DFT results

vdW-DF-cx run on Ni3Sn-type Sc3In finished: magnetic moment = 1.41 μB/formula unit
GGA-PBE run on Bi1 Mn1 N1 Sn1 (space group P3m1) (remark: not the ground state) finished: magnetic moment = 3.84 μB/formula unit
r²SCAN run on Hf1 Os4 Sc2 W1 (space group R-3m) finished: total spin moment = 0.00 μB/formula unit
r²SCAN run on I3 Te1 Tl1 (space group P1) finished: magnetic moment per formula unit = 0.00 μB
r²SCAN run on alumotantite (aluminum orthotantalate) finished: total magnetic moment = 0.00 μB/formula unit
r²SCAN run on Bi31 O32 Ru1 Se16 (space group P4mm) finished: net magnetic moment = 0.00 μB/formula unit
r²SCAN run on MgMnIrSn (space group F-43m) finished: total spin moment per formula unit = 4.0 μB
r²SCAN run on Pt3 Tl1 (space group Pm-3m) finished: total magnetization per formula unit = 0.00 Bohr magnetons
LDA run on O6 Ru1 Ti1 V2 (space group R3) (remark: another spin order may be lower) finished: magnetic moment per formula unit = 4.04 μB
r²SCAN run on Co1 O6 Pd1 Sr1 (space group P-31m) (remark: doubtful: a missing or small moment may come from starting with too little spin, or none; another spin order may be lower) finished: total magnetic moment = 2.03 μB per formula unit
SCAN run on Bi2 Fe1 O6 Ti1 (space group C2/m) (remark: doubtful; another spin order may be lower) finished: net magnetic moment = 4.22 μB/formula unit
HSEsol run on As1 Ba1 Bi1 Mn1 (space group I4/mmm) finished: magnetic moment = 0.00 μB per formula unit
revTPSS run on Cu1 Ga1 Ni1 Sc1 (space group F-43m) finished: total magnetic moment = 0.00 μB per formula unit
GGA-PBEsol run on C1 Cr2 In2 (space group P63/mmc) finished: net moment = 0.47 μB/formula unit
HSE06+D3(BJ) run on Mo2 S6 Se2 Ta1 V1 (space group Pm) (remark: another spin order may be lower) finished: total spin moment per formula unit = 1.95 μB
r²SCAN run on B2 C1 Hf1 Ta1 (space group R-3m) finished: magnetic moment = 0.00 μB/formula unit
r2SCAN+U+rVV10 run on Cu4 O15 Se4 (space group Pm) finished: total spin moment = 0.00 μB/formula unit
rev-vdW-DF2 run on Ag2 Li1 Pt2 (space group R-3m) finished: total spin moment = 0.00 μB per formula unit
r2SCAN+rVV10 run on Li1 P3 Zn4 (space group I-4m2) finished: total spin moment = 0.00 μB per formula unit
r²SCAN run on F5 Mn1 Rb2 (space group P4/mmm) finished: magnetic moment = 0.00 μB per formula unit
vdW-DF2 run on Hf1 S1 Se3 V1 (space group P3m1) (remark: another spin order may be lower) finished: magnetic moment = 1.08 μB per formula unit
r²SCAN run on Pd1 Tb1 Tl1 (space group P-62m) (remark: 4f moments left out) finished: magnetic moment per formula unit = 0.00 μB
HSE run on diindium trioxide (In2O3) (space group Ima2) finished: net magnetic moment = 0.00 μB per formula unit
r²SCAN run on Ga2 K2 O10 Ti3 (space group R3) finished: total magnetic moment per formula unit = 0.00 μB